Calculated properties

At the rev-vdW-DF2 level, W2Mo2STe7 (space group Cm, monoclinic) shows a volume of the conventional unit cell of 589.3 Å³ and a number of formula units Z of 2.
At the PET-MAD-S 1.6+D3(BJ) (machine-learned potential) level, Cs3KAg2P2 (space group Pm, monoclinic) shows a volume of the conventional unit cell of 258.3 Å³ and a number of formula units Z of 1.
According to r2SCAN meta-GGA, SrCd2 (space group Imma, orthorhombic) has a unit-cell volume (Z = 4) of 348.1 Å³.
According to MACE-MPA-0 (machine-learned potential), Nb2Ru (space group I4/mcm) has a unit cell volume (12 atoms) of 206.2 Å³.
At the EAM (force field) level, Fe3Al (space group I4/mmm, tetragonal) shows a conventional cell volume of 200.2 Å³ and a number of atoms in the cell of 16.
At the revPBE level, zincblende CuCl (space group F-43m, cubic) shows a unit cell volume (8 atoms) of 167.3 Å³.
According to r2SCAN meta-GGA, Ba3VSe5 (space group I4/mcm, tetragonal) has a unit cell volume (Z = 4) of 1106 Å³ and a volume per atom of 30.72 Å³.
At the MS0 level, V2Au (space group C2/m, monoclinic) shows a volume of the conventional unit cell (12 atoms) of 172.6 Å³.
According to MACE-MPA-0 (machine-learned potential), moganite (SiO2) has a unit-cell volume of 495.1 Å³ and a number of atoms in the cell of 36.
At the r²SCAN+rVV10 level, Ca2NbN2 (space group P-3m1, trigonal) shows a volume of the unit cell of 80.15 Å³ and a number of atoms in the cell of 5.
At the r2SCAN meta-GGA level, NdCo9Ga4 (space group I4/mcm, tetragonal) shows a volume of the conventional unit cell of 748.2 Å³ and a number of atoms in the cell of 56.
According to r2SCAN meta-GGA, BaCu2Zn3 (space group Cmcm, orthorhombic) has a unit-cell volume (Z = 4) of 443.8 Å³.
According to HSE06 hybrid DFT, Sn5PbC4Ge2 (space group P1, triclinic) has a volume of the unit cell (Z = 1) of 238.3 Å³.
At the DFT (PBEsol) level, Eu2MgZnAl6 (space group C222, orthorhombic) shows a unit cell volume of 414.7 Å³ and a number of formula units Z of 2.
At the r2SCAN meta-GGA level, Na3Sr2SbO6 (space group C2/m, monoclinic) shows a unit-cell volume of 347.8 Å³ and a number of atoms in the cell of 24.
At the DFT (PBE) level, In2GaPAs2 (space group P3m1, trigonal) shows a volume of the conventional unit cell of 319.2 Å³ and a number of formula units Z of 2.
According to DFT (PBE), rhombohedral BaTiO3 (space group R3m) has a volume of the conventional unit cell (hexagonal axes, Z = 3) of 202.0 Å³.
According to DFT (PBEsol), GaAlSb2 (space group P3m1, trigonal) has a unit cell volume (4 atoms) of 115.8 Å³.
At the DFT (PBE) level, CaZrPb2Si2 (space group Imm2) shows a volume of the conventional unit cell of 308.4 Å³ and a number of atoms in the cell of 12.
According to r2SCAN meta-GGA, β-NiGa has a unit cell volume of 23.84 Å³ and a number of atoms in the cell of 2.
According to r²SCAN+rVV10, Na4(BH4)3Br (space group I-42m, tetragonal) has a volume of the conventional unit cell of 415.6 Å³, a number of atoms in the cell of 40 and a volume per atom of 10.39 Å³.
At the r²SCAN+rVV10 level, cubic perovskite BaMoO3 shows a unit cell volume of 65.29 Å³, a number of atoms in the cell of 5 and a volume per atom of 13.06 Å³.
According to PET-MAD-S 1.6 (machine-learned potential), InAl2P2Sb (space group P3m1, trigonal) has a cell volume (Z = 1) of 150.1 Å³.
According to r2SCAN meta-GGA, Sr2TaNbN2O4 (space group I4) has a unit cell volume of 266.9 Å³ and a number of formula units Z of 2.
According to MACE-MPA-0 (machine-learned potential), BaSe2Te (space group P-421m) has a unit cell volume (Z = 2) of 252.7 Å³.
According to DFT (PBE), BiLaO3 (space group R3c, rhombohedral) has a unit cell volume (hexagonal axes, Z = 6) of 530.0 Å³.
At the PET-OMat-S (machine-learned potential) level, Cd5SSe2Te2 (space group R3m, rhombohedral) shows a unit-cell volume (hexagonal axes) of 771.0 Å³ and a number of atoms in the cell of 30.
According to HSEsol, Sr8Hg7ZnS16 (space group P-1, triclinic) has a volume of the conventional unit cell of 949.8 Å³ and a number of atoms in the cell of 32.
According to r²SCAN+D3(BJ)-ATM, Al2O3 (space group P2_1/c, monoclinic) has a cell volume (20 atoms) of 189.5 Å³.
According to DFT (PBEsol), IrRhCdGa (space group F-43m, cubic) has a volume of the conventional unit cell of 237.8 Å³ and a number of atoms in the cell of 16.
At the PBE+D3(BJ) level, AuAgMg2 (space group Fm-3m, cubic) shows a unit-cell volume (Z = 4) of 275.2 Å³.
According to r²SCAN+rVV10, RaIBr (space group Pnma, orthorhombic) has a unit-cell volume of 472.7 Å³ and a number of atoms in the cell of 12.